Computed values

TaSe2 [R-3m] by r²SCAN+D3(BJ) → conventional cell volume (hexagonal axes, 9 atoms) 201.5 Å³
SrAl2TiO6 [R32] by vdW-DF → conventional cell volume (hexagonal axes, Z = 3) 322.8 Å³
KAgCrO4 [P-3m1] by r²SCAN+U → conventional cell volume (14 atoms) 207.8 Å³
Ni4InAl3 [P4/mmm] by PET-OMat-S (machine-learned potential) → conventional cell volume 103.2 Å³, number of formula units Z 1
orthorhombic WNiB [Cmcm] by DFT (PBEsol) → conventional cell volume 123.8 Å³, number of atoms in the cell 12
trigonal LiBaLaWO₆ [P31c] by hybrid DFT (HSE06) → conventional cell volume 279.6 Å³, number of formula units Z 2, volume per atom 13.98 Å³
orthorhombic Ni₂IrGe₃ [Cmmm] by DFT (r2SCAN) → conventional cell volume (Z = 4) 355.4 Å³, volume per atom 14.81 Å³
tetragonal ordered KMgAs₀.₅Sb₀.₅ [P4mm] by optPBE-vdW → conventional cell volume (6 atoms) 178.6 Å³
rhombohedral Hf₅CN₄ [R3̄m] by DFT-LDA → conventional cell volume (hexagonal axes) 339.2 Å³, number of formula units Z 3
tetragonal Ba₂TiGeO₆ [P4/mmm] by DFT (PBEsol) → conventional cell volume 122.0 Å³, number of atoms in the cell 10
tetragonal Bi₂O(SeO₃)₂ [P4₂/ncm] by r²SCAN+rVV10 → conventional cell volume 625.7 Å³, number of formula units Z 4
La3Rh3Ga8 [C2/m] by DFT (r2SCAN) → conventional cell volume 538.4 Å³, number of formula units Z 2
CsK3Ag2As2 [Pm] by DFT (PBEsol) → conventional cell volume 245.6 Å³, number of formula units Z 1, volume per atom 30.70 Å³
TiTaNb5N7 [I4mm] by PET-OMat-S (machine-learned potential) → conventional cell volume 303.2 Å³, number of atoms in the cell 28, volume per atom 10.83 Å³
hexagonal LiMgGe [P6̄2m] by DFT (PBE) → conventional cell volume (Z = 3) 166.7 Å³
rhombohedral Sc₅Al₂N₇ [R3̄m] by DFT (PBE) → conventional cell volume (hexagonal axes) 447.9 Å³, number of formula units Z 3, volume per atom 10.66 Å³
hexagonal V₂SiP₂S₂ [P6̄m2] by DFT-LDA → conventional cell volume (Z = 1) 109.0 Å³
orthorhombic ZnGeN2 [Pna21] by vdW-DF-cx → conventional cell volume 182.1 Å³, number of atoms in the cell 16
orthorhombic Mg₆S₅Se [C222] by DFT (r2SCAN) → conventional cell volume 558.1 Å³, number of formula units Z 2
cubic CuZnP [F4̄3m] by hybrid DFT (HSE06) → conventional cell volume (Z = 4) 183.2 Å³, volume per atom 15.27 Å³
rhombohedral Lu₂GaAlO₆ [R3] by DFT (PBE) → conventional cell volume (hexagonal axes) 331.6 Å³, number of formula units Z 3
orthorhombic GeSc₂SeTe₃ [Imm2] by DFT (PBEsol) → conventional cell volume (Z = 2) 372.7 Å³, volume per atom 26.62 Å³
monoclinic TlCoNbS₃ [P2₁/m] by DFT (r2SCAN) → conventional cell volume 249.1 Å³, number of formula units Z 2
tetragonal LaNiGe₂Sn [I4mm] by DFT-LDA → conventional cell volume 194.7 Å³, number of atoms in the cell 10
tetragonal Hf₃Te₂ [I4/mmm] by r²SCAN+D4 → conventional cell volume 251.8 Å³, number of atoms in the cell 10
orthorhombic Nb₃WIr₂Pt₆ [Pmm2] by DFT (PBEsol) → conventional cell volume (Z = 1) 182.6 Å³
monoclinic Fe₂WO₅ [Cc] by r²SCAN+U → conventional cell volume (32 atoms) 368.0 Å³
orthorhombic Ta₆Nb₅Ir [Immm] by DFT (r2SCAN) → conventional cell volume 421.2 Å³, number of formula units Z 2, volume per atom 17.55 Å³
triclinic C₁₃H₁₂N₄O₂ [P1̄] by r²SCAN+rVV10 → conventional cell volume (62 atoms) 576.0 Å³, volume per atom 9.290 Å³
trigonal GaAl₅ [P3̄m1] by PET-OMat-S (machine-learned potential) → conventional cell volume 100.6 Å³, number of atoms in the cell 6
tetragonal KNaMg₂Bi₂ [P4mm] by DFT (r2SCAN) → conventional cell volume 188.5 Å³, number of formula units Z 1
monoclinic Al₂Mo₅ [C2/m] by hybrid DFT (HSE06) → conventional cell volume 213.8 Å³, number of formula units Z 2, volume per atom 15.27 Å³